Calculated properties

* Mg<sub>4</sub>Au<sub>2</sub>In (R-3m): r2SCAN ΔH<sub>f</sub> -0.41 eV atom⁻¹
* CaF<sub>2</sub> (110) on BaMoO<sub>4</sub> (001): r2SCAN+rVV10 with HSE06 band edges valence-band offset (CaF<sub>2</sub> minus BaMoO<sub>4</sub>) -1.74 eV, conduction-band offset (CaF<sub>2</sub> minus BaMoO<sub>4</sub>) 2.22 eV
* Ti4AuC2S (P-6m2): r2SCAN mean-field transition temperature T<sub>MF</sub> 16 K, Weiss temperature 16 K
* RuAl<sub>2</sub> (001) on BaMg<sub>2</sub>Sb<sub>2</sub> (0001): r2SCAN+rVV10 with HSE06 band edges valence-band offset (RuAl<sub>2</sub> minus BaMg<sub>2</sub>Sb<sub>2</sub>) 1.19 eV, conduction-band offset (RuAl<sub>2</sub> minus BaMg<sub>2</sub>Sb<sub>2</sub>) 0.62 eV